First-principles data

rhombohedral ordered PaTe₀.₅S₀.₅ [R-3m]
functional: HSE06
size of the largest magnetic moment inside any protactinium atomic sphere: 0.86 μ_B

RbK2PbF8 [P2/m]
functional: HSE06
size of the largest magnetic moment inside any fluorine atomic sphere: 0.48 μ_B

orthorhombic Sc₂S [Pnma]
functional: HSE06
size of the largest magnetic moment inside any scandium atomic sphere: 0.23 μ_B

tetragonal UAgF₆ [P4₂/mcm]
functional: HSE06
size of the largest magnetic moment inside any uranium atomic sphere: 0.87 μ_B